{"compound": "Li2YBiTe4", "space_group": "P2/m", "method": "r2SCAN+rVV10", "nearest neighbours (Li–Te) [Å]": 3.01, "nearest neighbours (Y–Te) [Å]": 3.08, "nearest neighbours (Bi–Te) [Å]": 3.12}
{"compound": "Pb2MgIrO6", "space_group": "P21/c", "method": "DFT-r2SCAN", "nearest neighbours (Ir–O) [Å]": 1.92, "nearest neighbours (Mg–O) [Å]": 2.08, "nearest neighbours (Pb–O) [Å]": 2.52}
{"compound": "CaHf2Zn9", "space_group": "R-3m", "method": "DFT-r2SCAN", "nearest neighbours (Zn–Zn) [Å]": 2.55, "nearest neighbours (Hf–Zn) [Å]": 2.95, "nearest neighbours (Ca–Zn) [Å]": 3.02}
{"compound": "ScZr2Zn", "space_group": "Cm", "method": "DFT-r2SCAN", "nearest neighbours (Sc–Zn) [Å]": 2.82, "nearest neighbours (Zr–Zn) [Å]": 2.83}